Computed values

With DFT-r2SCAN, we obtain for orthorhombic IrRhScZn (space group Pmmm, no. 47) a unscreened plasma energy of free electrons of 5.48 eV, a least unscreened plasma energy over polarisations of 5.10 eV, a lowest plasmon of 13.08 eV, a sunlight absorbed by an opaque piece of 44 %, a daylight through a 10 nm film of 23 % and a width of hyperbolic range of 0.00 eV.
With DFT-r2SCAN, we obtain for tetragonal MgPd₄Sb₂ (space group P4/mmm, no. 123) a unscreened plasma energy of free electrons of 6.45 eV, a lowest plasmon of 15.03 eV, a plasmonic quality −ε1/ε2 at 633 nm of 0.95, a sunlight absorbed by an opaque piece of 34 %, a daylight through a 10 nm film of 65 % and a width of hyperbolic range of 0.00 eV.
With DFT-r2SCAN, we obtain for tetragonal AgMgScY (space group P4mm, no. 99) a unscreened plasma energy of free electrons of 3.68 eV, a least unscreened plasma energy over polarisations of 2.86 eV, a lowest plasmon of 11.36 eV, a plasmonic quality −ε1/ε2 at 633 nm of 0.27, a sunlight absorbed by an opaque piece of 43 % and a daylight through a 10 nm film of 36 %.
With DFT-r2SCAN, we obtain for orthorhombic AsZn (space group Imm2, no. 44) a unscreened plasma energy of free electrons of 5.60 eV, a least unscreened plasma energy over polarisations of 1.76 eV, a lowest plasmon of 15.07 eV, a sunlight absorbed by an opaque piece of 51 % and a width of hyperbolic range of 2.08 eV.
Calculations on Ba2Ni3 (space group P-3m1) with r2SCAN+rVV10 yield a unscreened plasma energy of free electrons of 2.75 eV, a least unscreened plasma energy over polarisations of 2.02 eV, a lowest plasmon of 6.57 eV, a sunlight absorbed by an opaque piece of 46 %, a daylight through a 10 nm film of 38 % and a width of hyperbolic range of 0.00 eV.
With DFT-r2SCAN, we obtain for tetragonal La₂NiPt₃Zn₄ (space group P4̄m2, no. 115) a unscreened plasma energy of free electrons of 4.28 eV, a least unscreened plasma energy over polarisations of 3.86 eV, a lowest plasmon of 11.85 eV, a plasmonic quality −ε1/ε2 at 633 nm of 0.45, a sunlight absorbed by an opaque piece of 38 % and a daylight through a 10 nm film of 33 %.
With DFT-r2SCAN, we obtain for tetragonal As₂CrNiSr (space group I4̄m2, no. 119) a unscreened plasma energy of free electrons of 2.70 eV, a least unscreened plasma energy over polarisations of 2.58 eV, a lowest plasmon of 15.65 eV, a sunlight absorbed by an opaque piece of 60 %, a daylight through a 10 nm film of 36 % and a width of hyperbolic range of 0.00 eV.
Calculations on orthorhombic BaIrP (space group Cmce, no. 64) with DFT-r2SCAN yield a unscreened plasma energy of free electrons of 1.82 eV, a least unscreened plasma energy over polarisations of 1.31 eV, a lowest plasmon of 12.11 eV, a sunlight absorbed by an opaque piece of 62 %, a daylight through a 10 nm film of 35 % and a width of hyperbolic range of 0.00 eV.
Calculations on La2Pd4CuZn3 (space group P-4m2) with DFT-r2SCAN yield a unscreened plasma energy of free electrons of 4.18 eV, a least unscreened plasma energy over polarisations of 3.88 eV, a lowest plasmon of 10.88 eV, a plasmonic quality −ε1/ε2 at 633 nm of 0.37, a sunlight absorbed by an opaque piece of 37 % and a daylight through a 10 nm film of 31 %.
Calculations on ZrTiTe (space group Pnma) with DFT-r2SCAN yield a unscreened plasma energy of free electrons of 2.26 eV, a least unscreened plasma energy over polarisations of 2.05 eV, a lowest plasmon of 18.44 eV, a sunlight absorbed by an opaque piece of 42 %, a daylight through a 10 nm film of 22 % and a width of hyperbolic range of 0.00 eV.
Calculations on hexagonal Co₃Cu₂Ho (space group P6/mmm, no. 191) with DFT-r2SCAN yield a unscreened plasma energy of free electrons of 3.42 eV, a least unscreened plasma energy over polarisations of 3.34 eV, a lowest plasmon of 10.85 eV, a plasmonic quality −ε1/ε2 at 633 nm of 0.06, a sunlight absorbed by an opaque piece of 40 % and a daylight through a 10 nm film of 21 %.
With DFT-r2SCAN, we obtain for hexagonal InMg₆Zn (space group P6̄m2, no. 187) a unscreened plasma energy of free electrons of 6.16 eV, a least unscreened plasma energy over polarisations of 5.90 eV, a lowest plasmon of 11.40 eV, a plasmonic quality −ε1/ε2 at 633 nm of 1.6, a sunlight absorbed by an opaque piece of 15 % and a daylight through a 10 nm film of 16 %.
Calculations on orthorhombic Bi₃Ca₃Rh₂ (space group Cmcm, no. 63) with r2SCAN+rVV10 yield a unscreened plasma energy of free electrons of 3.02 eV, a least unscreened plasma energy over polarisations of 2.39 eV, a lowest plasmon of 12.82 eV, a sunlight absorbed by an opaque piece of 53 %, a daylight through a 10 nm film of 37 % and a width of hyperbolic range of 0.00 eV.
With DFT-r2SCAN, we obtain for orthorhombic CuGa₅ (space group Cmmm, no. 65) a unscreened plasma energy of free electrons of 8.99 eV, a least unscreened plasma energy over polarisations of 7.65 eV, a lowest plasmon of 13.81 eV, a plasmonic quality −ε1/ε2 at 633 nm of 1.3, a sunlight absorbed by an opaque piece of 15 % and a daylight through a 10 nm film of 11 %.
With r2SCAN+rVV10, we obtain for orthorhombic Bi₂Mg₆Rh (space group Immm, no. 71) a unscreened plasma energy of free electrons of 3.10 eV, a least unscreened plasma energy over polarisations of 2.78 eV, a lowest plasmon of 12.37 eV, a sunlight absorbed by an opaque piece of 53 %, a daylight through a 10 nm film of 26 % and a width of hyperbolic range of 0.00 eV.
With DFT-r2SCAN, we obtain for monoclinic Ag₃GaZn (space group C2/m, no. 12) a unscreened plasma energy of free electrons of 6.06 eV, a least unscreened plasma energy over polarisations of 5.72 eV, a lowest plasmon of 8.83 eV, a plasmonic quality −ε1/ε2 at 633 nm of 0.69, a sunlight absorbed by an opaque piece of 26 % and a daylight through a 10 nm film of 23 %.